Calculated properties

compound, space group, theory, remark, result
FeAuNi₂, Pmma, AM05, another spin order may be lower, net magnetic moment 4.33 μB/formula unit
MgHgTe2, I-42d, r²SCAN+rVV10, -, net moment m per formula unit 0.00 μB
IrSi₃As₃, R3c, r2SCAN, -, net moment per formula unit 0.00 μB
VRuP, Pnma, r2SCAN, -, magnetic moment 0.00 μB per formula unit
Zn2Ga2O5, R3m, r2SCAN, -, net moment 0.00 μB/formula unit
NaMoTl₂F₆, Fm-3m, r²SCAN+rVV10, -, magnetic moment 3.0 μB/formula unit
TlCrF₄, P4/mbm, r²SCAN+U, -, net moment per formula unit 0.00 μB
BaPbFeBiO6, F-43m, LAK, another spin order may be lower, total magnetic moment 3.12 μB per formula unit
ScAs₃S₆, P3, r²SCAN+rVV10, -, net moment m per formula unit 0.00 μB
Mn₆Cd₂CN, P4/mmm, LDA, another spin order may be lower, magnetic moment 15.43 μB/formula unit
Pd₅SnAs, P4/mmm, r2SCAN, -, total magnetic moment 0.00 μB/formula unit
Cs4Mn3Br12, R-3m, r²SCAN+U, the magnetic order is undecided, magnetic moment 13.00 μB per formula unit
LaPdCu₂, Pmma, r²SCAN+rVV10, -, total spin moment 0.00 μB per formula unit
K₃NaSn₃Se₈, P4/nbm, r²SCAN+rVV10, -, magnetic moment 0.00 μB/formula unit
Li₂CrS₃, C2/c, r2SCAN, -, total spin moment per formula unit 2.01 μB
Sc₂HfO₅, Cmcm, PBE, -, net moment per formula unit 0.00 μB